DFT results

At the HSE06 with spin–orbit coupling level, hole transport in Y₄Te₃S₄ in #12 shows a thermoelectric power (TEP) at 600 K with doping of 1e+18 per cubic centimetre of 671 μV K⁻¹, a thermoelectric power (TEP) at 600 K with doping of 1e+19 per cubic centimetre of 473 μV K⁻¹, a thermoelectric power (TEP) at 600 K with doping of 1e+20 per cubic centimetre of 277 μV K⁻¹ and a thermoelectric power (TEP) at 600 K with doping of 1e+21 per cubic centimetre of 95 μV K⁻¹.

At the r²SCAN with spin–orbit coupling level, n-type conduction in SnZrTe₄ in #36 (remark: The undoped crystal's own electrons and holes change the coefficient by 10 μV/K or more up to 10¹⁹ per cm³ at 600 K and up to 10²⁰ at 900 K, and the second set's often at heavier doping and lower temperature too. Those values, of which some even have their sign reversed, hang on the gap, and on giving electrons and holes the same relaxation time. r2SCAN usually makes a gap too narrow. HSE06 gives these bands a gap of 0.50 eV) shows a thermoelectric power (TEP) at 600 K with doping of 1e+18 per cubic centimetre of -45 μV K⁻¹, a thermoelectric power (TEP) at 600 K with doping of 1e+19 per cubic centimetre of -303 μV K⁻¹, a thermoelectric power (TEP) at 600 K with doping of 1e+20 per cubic centimetre of -203 μV K⁻¹ and a thermoelectric power (TEP) at 600 K with doping of 1e+21 per cubic centimetre of -63 μV K⁻¹.

At the r²SCAN with spin–orbit coupling level, hole transport in Cd₂CaSb₂ in #164 (remark: The undoped crystal's own electrons and holes change the coefficient by 10 μV/K or more up to 10¹⁸ per cm³ at 600 K and up to 10¹⁹ at 900 K, and the second set's often at heavier doping and lower temperature too. Those values, of which some even have their sign reversed, hang on the gap, and on giving electrons and holes the same relaxation time. r2SCAN usually makes a gap too narrow. HSE06 gives these bands a gap of 0.56 eV) shows a thermoelectric power (TEP) at 600 K with doping of 1e+18 per cubic centimetre of 183 μV K⁻¹, a thermoelectric power (TEP) at 600 K with doping of 1e+19 per cubic centimetre of 274 μV K⁻¹ and a thermoelectric power (TEP) at 600 K with doping of 1e+20 per cubic centimetre of 141 μV K⁻¹.

According to HSE06 with spin–orbit coupling, hole transport in BiAgCa in #194 has a thermoelectric power (TEP) at 600 K with doping of 1e+18 per cubic centimetre of -55 μV K⁻¹, a thermoelectric power (TEP) at 600 K with doping of 1e+19 per cubic centimetre of -53 μV K⁻¹, a thermoelectric power (TEP) at 600 K with doping of 1e+20 per cubic centimetre of -35 μV K⁻¹ and a thermoelectric power (TEP) at 600 K with doping of 1e+21 per cubic centimetre of 28 μV K⁻¹.

At the r²SCAN with spin–orbit coupling level, hole transport in double perovskite DyBa₂SbO₆ shows a thermoelectric power (TEP) at 600 K with doping of 1e+18 per cubic centimetre of 817 μV K⁻¹, a thermoelectric power (TEP) at 600 K with doping of 1e+19 per cubic centimetre of 619 μV K⁻¹, a thermoelectric power (TEP) at 600 K with doping of 1e+20 per cubic centimetre of 421 μV K⁻¹ and a thermoelectric power (TEP) at 600 K with doping of 1e+21 per cubic centimetre of 224 μV K⁻¹.

According to HSE06 with spin–orbit coupling, n-type conduction in BiTeS in #12 has a thermoelectric power (TEP) at 600 K with doping of 1e+18 per cubic centimetre of -122 μV K⁻¹, a thermoelectric power (TEP) at 600 K with doping of 1e+19 per cubic centimetre of -133 μV K⁻¹, a thermoelectric power (TEP) at 600 K with doping of 1e+20 per cubic centimetre of -157 μV K⁻¹ and a thermoelectric power (TEP) at 600 K with doping of 1e+21 per cubic centimetre of -28 μV K⁻¹.

At the r²SCAN with spin–orbit coupling level, n-type conduction in InY₃O₆ in #148 shows a thermoelectric power (TEP) at 600 K with doping of 1e+18 per cubic centimetre of -487 μV K⁻¹, a thermoelectric power (TEP) at 600 K with doping of 1e+19 per cubic centimetre of -292 μV K⁻¹ and a thermoelectric power (TEP) at 600 K with doping of 1e+20 per cubic centimetre of -120 μV K⁻¹.

At the r²SCAN with spin–orbit coupling level, n-type conduction in CdCuAgSiTe₄ in #82 (remark: The undoped crystal's own electrons and holes change the coefficient by 10 μV/K or more up to 10¹⁸ per cm³ at 900 K, and the second set's often at heavier doping and lower temperature too. Those values hang on the gap, and on giving electrons and holes the same relaxation time. r2SCAN usually makes a gap too narrow. HSE06 gives these bands a gap of 0.96 eV) shows a thermoelectric power (TEP) at 600 K with doping of 1e+18 per cubic centimetre of -395 μV K⁻¹, a thermoelectric power (TEP) at 600 K with doping of 1e+19 per cubic centimetre of -238 μV K⁻¹ and a thermoelectric power (TEP) at 600 K with doping of 1e+20 per cubic centimetre of -116 μV K⁻¹.

According to r²SCAN with spin–orbit coupling, electrons in K2NaTlF6 in Fm-3m has a thermoelectric power (TEP) at 600 K with doping of 1e+18 per cubic centimetre of -548 μV K⁻¹, a thermoelectric power (TEP) at 600 K with doping of 1e+19 per cubic centimetre of -351 μV K⁻¹, a thermoelectric power (TEP) at 600 K with doping of 1e+20 per cubic centimetre of -167 μV K⁻¹ and a thermoelectric power (TEP) at 600 K with doping of 1e+21 per cubic centimetre of -47 μV K⁻¹.

At the r²SCAN with spin–orbit coupling level, hole transport in SnCdCa in #189 (remark: The undoped crystal's own electrons and holes change the coefficient by 10 μV/K or more up to 10²⁰ per cm³ at 300 K, up to 10²⁰ at 600 K and up to 10²⁰ at 900 K, and the second set's often at heavier doping and lower temperature too. Those values, of which some even have their sign reversed, hang on the overlap, and on giving electrons and holes the same relaxation time. r2SCAN can close a real gap. HSE06 gives these bands no gap) shows a thermoelectric power (TEP) at 600 K with doping of 1e+18 per cubic centimetre of -79 μV K⁻¹, a thermoelectric power (TEP) at 600 K with doping of 1e+19 per cubic centimetre of -78 μV K⁻¹, a thermoelectric power (TEP) at 600 K with doping of 1e+20 per cubic centimetre of -64 μV K⁻¹ and a thermoelectric power (TEP) at 600 K with doping of 1e+21 per cubic centimetre of 41 μV K⁻¹.

According to HSE06 with spin–orbit coupling, n-type conduction in Bi₂CaB₄O₁₀ in #2 has a thermoelectric power (TEP) at 600 K with doping of 1e+18 per cubic centimetre of -705 μV K⁻¹, a thermoelectric power (TEP) at 600 K with doping of 1e+19 per cubic centimetre of -506 μV K⁻¹, a thermoelectric power (TEP) at 600 K with doping of 1e+20 per cubic centimetre of -308 μV K⁻¹ and a thermoelectric power (TEP) at 600 K with doping of 1e+21 per cubic centimetre of -104 μV K⁻¹.

According to r²SCAN with spin–orbit coupling, hole transport in Lu₂(CN₂)₃ (lutetium carbodiimide) in #167 has a thermoelectric power (TEP) at 600 K with doping of 1e+18 per cubic centimetre of 795 μV K⁻¹, a thermoelectric power (TEP) at 600 K with doping of 1e+19 per cubic centimetre of 597 μV K⁻¹, a thermoelectric power (TEP) at 600 K with doping of 1e+20 per cubic centimetre of 399 μV K⁻¹ and a thermoelectric power (TEP) at 600 K with doping of 1e+21 per cubic centimetre of 203 μV K⁻¹.

At the r²SCAN with spin–orbit coupling level, hole transport in GaCaLiN₂ in #14 shows a thermoelectric power (TEP) at 600 K with doping of 1e+18 per cubic centimetre of 710 μV K⁻¹, a thermoelectric power (TEP) at 600 K with doping of 1e+19 per cubic centimetre of 512 μV K⁻¹, a thermoelectric power (TEP) at 600 K with doping of 1e+20 per cubic centimetre of 317 μV K⁻¹ and a thermoelectric power (TEP) at 600 K with doping of 1e+21 per cubic centimetre of 140 μV K⁻¹.

According to r²SCAN with spin–orbit coupling, electrons in BaZnSi3O8 in P-1 has a thermoelectric power (TEP) at 600 K with doping of 1e+18 per cubic centimetre of -489 μV K⁻¹, a thermoelectric power (TEP) at 600 K with doping of 1e+19 per cubic centimetre of -293 μV K⁻¹ and a thermoelectric power (TEP) at 600 K with doping of 1e+20 per cubic centimetre of -120 μV K⁻¹.

According to HSE06 with spin–orbit coupling, holes in YSeF in P21/m has a thermoelectric power (TEP) at 600 K with doping of 1e+18 per cubic centimetre of 549 μV K⁻¹, a thermoelectric power (TEP) at 600 K with doping of 1e+19 per cubic centimetre of 352 μV K⁻¹, a thermoelectric power (TEP) at 600 K with doping of 1e+20 per cubic centimetre of 167 μV K⁻¹ and a thermoelectric power (TEP) at 600 K with doping of 1e+21 per cubic centimetre of 50 μV K⁻¹.

According to HSE06 with spin–orbit coupling, n-type conduction in tetragonal calcium titanium trioxide in #140 has a thermoelectric power (TEP) at 600 K with doping of 1e+18 per cubic centimetre of -725 μV K⁻¹, a thermoelectric power (TEP) at 600 K with doping of 1e+19 per cubic centimetre of -527 μV K⁻¹, a thermoelectric power (TEP) at 600 K with doping of 1e+20 per cubic centimetre of -329 μV K⁻¹ and a thermoelectric power (TEP) at 600 K with doping of 1e+21 per cubic centimetre of -141 μV K⁻¹.

According to r²SCAN with spin–orbit coupling, hole transport in V₂HfSrO₈ in #12 has a thermoelectric power (TEP) at 600 K with doping of 1e+18 per cubic centimetre of 736 μV K⁻¹, a thermoelectric power (TEP) at 600 K with doping of 1e+19 per cubic centimetre of 538 μV K⁻¹, a thermoelectric power (TEP) at 600 K with doping of 1e+20 per cubic centimetre of 342 μV K⁻¹ and a thermoelectric power (TEP) at 600 K with doping of 1e+21 per cubic centimetre of 162 μV K⁻¹.

At the HSE06 with spin–orbit coupling level, n-type conduction in Pt₂ZrMgSb₂ in #122 shows a thermoelectric power (TEP) at 600 K with doping of 1e+18 per cubic centimetre of -392 μV K⁻¹, a thermoelectric power (TEP) at 600 K with doping of 1e+19 per cubic centimetre of -235 μV K⁻¹, a thermoelectric power (TEP) at 600 K with doping of 1e+20 per cubic centimetre of -130 μV K⁻¹ and a thermoelectric power (TEP) at 600 K with doping of 1e+21 per cubic centimetre of -112 μV K⁻¹.

At the HSE06 with spin–orbit coupling level, holes in LaBN2 in P-1 shows a thermoelectric power (TEP) at 600 K with doping of 1e+18 per cubic centimetre of 737 μV K⁻¹, a thermoelectric power (TEP) at 600 K with doping of 1e+19 per cubic centimetre of 538 μV K⁻¹, a thermoelectric power (TEP) at 600 K with doping of 1e+20 per cubic centimetre of 342 μV K⁻¹ and a thermoelectric power (TEP) at 600 K with doping of 1e+21 per cubic centimetre of 158 μV K⁻¹.

At the HSE06 with spin–orbit coupling level, hole transport in AgInTe₂ (silver indium ditelluride) in #115 shows a thermoelectric power (TEP) at 600 K with doping of 1e+18 per cubic centimetre of 488 μV K⁻¹, a thermoelectric power (TEP) at 600 K with doping of 1e+19 per cubic centimetre of 332 μV K⁻¹, a thermoelectric power (TEP) at 600 K with doping of 1e+20 per cubic centimetre of 165 μV K⁻¹ and a thermoelectric power (TEP) at 600 K with doping of 1e+21 per cubic centimetre of 63 μV K⁻¹.

At the r²SCAN with spin–orbit coupling level, n-type conduction in RhMgAgF₆ in #163 (remark: The electrons are so heavy that they may hop rather than move in bands, which the calculation assumes) shows a thermoelectric power (TEP) at 600 K with doping of 1e+18 per cubic centimetre of -838 μV K⁻¹, a thermoelectric power (TEP) at 600 K with doping of 1e+19 per cubic centimetre of -640 μV K⁻¹, a thermoelectric power (TEP) at 600 K with doping of 1e+20 per cubic centimetre of -441 μV K⁻¹ and a thermoelectric power (TEP) at 600 K with doping of 1e+21 per cubic centimetre of -242 μV K⁻¹.

According to r²SCAN with spin–orbit coupling, n-type conduction in SnZnCu₂TeSe₃ in #8 (remark: The undoped crystal's own electrons and holes change the coefficient by 10 μV/K or more up to 10¹⁹ per cm³ at 300 K, up to 10¹⁹ at 600 K and up to 10²⁰ at 900 K, and the second set's often at heavier doping and lower temperature too. Those values hang on the overlap, and on giving electrons and holes the same relaxation time. r2SCAN can close a real gap. HSE06 gives these bands a gap of 0.48 eV) has a thermoelectric power (TEP) at 600 K with doping of 1e+18 per cubic centimetre of -47 μV K⁻¹, a thermoelectric power (TEP) at 600 K with doping of 1e+19 per cubic centimetre of -74 μV K⁻¹ and a thermoelectric power (TEP) at 600 K with doping of 1e+20 per cubic centimetre of -104 μV K⁻¹.

According to r²SCAN with spin–orbit coupling, n-type conduction in Bi₂OF₄ in #15 has a thermoelectric power (TEP) at 600 K with doping of 1e+18 per cubic centimetre of -704 μV K⁻¹, a thermoelectric power (TEP) at 600 K with doping of 1e+19 per cubic centimetre of -506 μV K⁻¹, a thermoelectric power (TEP) at 600 K with doping of 1e+20 per cubic centimetre of -309 μV K⁻¹ and a thermoelectric power (TEP) at 600 K with doping of 1e+21 per cubic centimetre of -121 μV K⁻¹.

According to HSE06 with spin–orbit coupling, hole transport in Nb₆Mg₃O₁₁ in #164 has a thermoelectric power (TEP) at 600 K with doping of 1e+18 per cubic centimetre of 732 μV K⁻¹, a thermoelectric power (TEP) at 600 K with doping of 1e+19 per cubic centimetre of 534 μV K⁻¹, a thermoelectric power (TEP) at 600 K with doping of 1e+20 per cubic centimetre of 340 μV K⁻¹ and a thermoelectric power (TEP) at 600 K with doping of 1e+21 per cubic centimetre of 165 μV K⁻¹.

According to HSE06 with spin–orbit coupling, holes in Ba2CaTeO6 in Fm-3m has a thermoelectric power (TEP) at 600 K with doping of 1e+18 per cubic centimetre of 820 μV K⁻¹, a thermoelectric power (TEP) at 600 K with doping of 1e+19 per cubic centimetre of 622 μV K⁻¹, a thermoelectric power (TEP) at 600 K with doping of 1e+20 per cubic centimetre of 424 μV K⁻¹ and a thermoelectric power (TEP) at 600 K with doping of 1e+21 per cubic centimetre of 227 μV K⁻¹.

At the r²SCAN with spin–orbit coupling level, hole transport in PdSr₂F₆ in #64 (remark: The holes are so heavy that they may hop rather than move in bands, which the calculation assumes) shows a thermoelectric power (TEP) at 600 K with doping of 1e+18 per cubic centimetre of 825 μV K⁻¹, a thermoelectric power (TEP) at 600 K with doping of 1e+19 per cubic centimetre of 626 μV K⁻¹, a thermoelectric power (TEP) at 600 K with doping of 1e+20 per cubic centimetre of 427 μV K⁻¹ and a thermoelectric power (TEP) at 600 K with doping of 1e+21 per cubic centimetre of 223 μV K⁻¹.

According to HSE06 with spin–orbit coupling, n-type conduction in Ta₃LaO₉ in #11 has a thermoelectric power (TEP) at 600 K with doping of 1e+18 per cubic centimetre of -630 μV K⁻¹, a thermoelectric power (TEP) at 600 K with doping of 1e+19 per cubic centimetre of -433 μV K⁻¹, a thermoelectric power (TEP) at 600 K with doping of 1e+20 per cubic centimetre of -247 μV K⁻¹ and a thermoelectric power (TEP) at 600 K with doping of 1e+21 per cubic centimetre of -95 μV K⁻¹.

According to HSE06 with spin–orbit coupling, n-type conduction in In₈Ba₈O₁₉ in #8 has a thermoelectric power (TEP) at 600 K with doping of 1e+18 per cubic centimetre of -504 μV K⁻¹, a thermoelectric power (TEP) at 600 K with doping of 1e+19 per cubic centimetre of -308 μV K⁻¹, a thermoelectric power (TEP) at 600 K with doping of 1e+20 per cubic centimetre of -132 μV K⁻¹ and a thermoelectric power (TEP) at 600 K with doping of 1e+21 per cubic centimetre of -19 μV K⁻¹.

At the HSE06 with spin–orbit coupling level, n-type conduction in beta-RhLiO₂ shows a thermoelectric power (TEP) at 600 K with doping of 1e+18 per cubic centimetre of -742 μV K⁻¹, a thermoelectric power (TEP) at 600 K with doping of 1e+19 per cubic centimetre of -544 μV K⁻¹, a thermoelectric power (TEP) at 600 K with doping of 1e+20 per cubic centimetre of -347 μV K⁻¹ and a thermoelectric power (TEP) at 600 K with doping of 1e+21 per cubic centimetre of -162 μV K⁻¹.

According to r²SCAN with spin–orbit coupling, hole transport in KLaS₂ (potassium lanthanum sulfide) in #166 has a thermoelectric power (TEP) at 600 K with doping of 1e+18 per cubic centimetre of 803 μV K⁻¹, a thermoelectric power (TEP) at 600 K with doping of 1e+19 per cubic centimetre of 605 μV K⁻¹, a thermoelectric power (TEP) at 600 K with doping of 1e+20 per cubic centimetre of 410 μV K⁻¹ and a thermoelectric power (TEP) at 600 K with doping of 1e+21 per cubic centimetre of 236 μV K⁻¹.

According to HSE06 with spin–orbit coupling, hole transport in AgSbTe₂ (silver antimony ditelluride) in #166 has a thermoelectric power (TEP) at 600 K with doping of 1e+18 per cubic centimetre of 27 μV K⁻¹, a thermoelectric power (TEP) at 600 K with doping of 1e+19 per cubic centimetre of 29 μV K⁻¹, a thermoelectric power (TEP) at 600 K with doping of 1e+20 per cubic centimetre of 43 μV K⁻¹ and a thermoelectric power (TEP) at 600 K with doping of 1e+21 per cubic centimetre of 71 μV K⁻¹.

At the HSE06 with spin–orbit coupling level, hole transport in Sb₂SiTe₄ in #166 shows a thermoelectric power (TEP) at 600 K with doping of 1e+19 per cubic centimetre of 290 μV K⁻¹ and a thermoelectric power (TEP) at 600 K with doping of 1e+20 per cubic centimetre of 199 μV K⁻¹.